Pb<sub>2</sub>Ge<sub>2</sub>SSe<sub>7</sub> (#8) / vdW-DF-cx / volume of the unit cell 584.7 Å³ / number of atoms in the cell 24
NbKB<sub>2</sub>O<sub>6</sub> (#31) / PBE0 / volume of the unit cell 275.2 Å³ / number of formula units Z 2
Zn<sub>2</sub>Ti<sub>6</sub>C (#225) / MACE-MPA-0 (machine-learned potential) / volume of the unit cell 541.3 Å³ / number of atoms in the cell 36 / volume per atom 15.04 Å³
HfZnMgO<sub>4</sub> (#8) / SevenNet-l3i5+D3(BJ) (machine-learned potential) / volume of the unit cell 181.7 Å³ / number of atoms in the cell 14
CdMg<sub>3</sub>TeS<sub>3</sub> (#160) / rSCAN / volume of the unit cell (hexagonal axes, 24 atoms) 615.5 Å³
Sc3S2 (R-3m) / LDA / volume of the unit cell (hexagonal axes, Z = 3) 274.4 Å³ / volume per atom 18.29 Å³
brucite MgO<sub>2</sub>H<sub>2</sub> (#164) / r²SCAN+rVV10 / volume of the unit cell (Z = 1) 39.20 Å³
CaAgTeF (P4/nmm) / r2SCAN / volume of the unit cell (Z = 2) 166.9 Å³